Calculated properties

bismuth antimonide in F-43m by rSCAN => unit cell volume 359.1 Å³, number of atoms in the cell 8
Nb$_2$Ge in I4/mcm by DFT-PBEsol => unit cell volume (12 atoms) 199.9 Å³, volume per atom 16.66 Å³
Al$_4$ZrC$_4$ in P-3m1 by DFT-PBE => unit cell volume (18 atoms) 215.0 Å³
ZrNbMoN5 in C2/m by DFT-r2SCAN => unit cell volume (32 atoms) 424.3 Å³
HfZr$_2$O$_6$ in P-3m1 by DFT-PBEsol => unit cell volume (Z = 1) 97.29 Å³
AgI$_4$ in P1 by r2SCAN+rVV10 => unit cell volume 386.4 Å³, number of formula units Z 2
Cd$_4$ZnSTe$_4$ in R3m by PET-OMAD-S (machine-learned potential) => unit cell volume (hexagonal axes) 929.0 Å³, number of formula units Z 3, volume per atom 30.97 Å³
CaAg6Sn2 in P4/mmm by SevenNet-l3i5 (machine-learned potential) (remark: doubtful: it relaxed to a cell whose proportions differ from the given one's by over 8%) => unit cell volume 197.1 Å³, number of atoms in the cell 9
SiSSe in P2$_1$/c by PET-OMAD-S+D3(BJ) (machine-learned potential) => unit cell volume (Z = 4) 271.0 Å³, volume per atom 22.58 Å³
Ti$_5$CuNi$_2$ in I4/mmm by DFT (LDA) => unit cell volume (16 atoms) 215.0 Å³, volume per atom 13.44 Å³
CuAuSi in Fmmm by DFT-r2SCAN => unit cell volume 379.4 Å³, number of formula units Z 8
TaSnSe$_4$ in C2/m by PBE+D3(BJ) => unit cell volume 562.8 Å³, number of formula units Z 4
Eu$_3$MnFeC$_6$ in P6$_3$/m by PBE+U => unit cell volume (22 atoms) 309.1 Å³, volume per atom 14.05 Å³
Mg$_{12}$Zn$_3$RhTe$_{16}$ in I-43m by r2SCAN+rVV10 => unit cell volume (Z = 2) 2052 Å³
aluminum antimonide in I-4m2 by DFT-r2SCAN => unit cell volume (4 atoms) 93.02 Å³, volume per atom 23.25 Å³
Y2CoSi2 in C2/m by SevenNet-0 (machine-learned potential) => unit cell volume (20 atoms) 378.7 Å³
Hf$_{15}$SiO$_{32}$ in P-4m2 by r2SCAN+rVV10 => unit cell volume (Z = 1) 521.3 Å³
HfPtS$_4$ in P2/m by PET-OMat-S+D3(BJ) (machine-learned potential) => unit cell volume 119.6 Å³, number of atoms in the cell 6
Zr$_5$N$_2$ in C2/c by DFT-r2SCAN => unit cell volume (28 atoms) 485.5 Å³
TaW3Mo8 in Immm by DFT-r2SCAN => unit cell volume 380.8 Å³, number of atoms in the cell 24
ordered Sn$_{0.5}$SiGe$_{1.5}$C in Pmm2 by PET-OMat-S (machine-learned potential) => unit cell volume (8 atoms) 131.8 Å³, volume per atom 16.47 Å³
SnGeSe2 in R3m by DFT-r2SCAN => unit cell volume (hexagonal axes) 311.2 Å³, number of formula units Z 3
L12 PdCu$_3$ by CHGNet 0.3.0 (machine-learned potential) => unit cell volume 51.18 Å³, number of atoms in the cell 4, volume per atom 12.80 Å³
Cu$_2$ZnZrSe$_4$ in C2 by DFT-PBEsol => unit cell volume (Z = 2) 361.0 Å³, volume per atom 22.56 Å³